DFT results

When FeTb2Si2 (C2/m) (compare: elements) is calculated with LDA (remark: 4f moments left out), the largest atomic magnetic moment in the local density approximation is 0.00 μ_B.